Calculated properties

When Hf6CuZn5 (space group C2/m) is calculated with DFT-PBEsol, the density of states within about 0.4 eV of the Fermi energy is 0.706 states/eV per atom. When In substituting for Sn in YZnSn (space group P63/mmc) (1 in 12) is calculated with DFT-PBEsol, the density of states within about 0.4 eV of the Fermi energy is 0.203 states/eV per atom.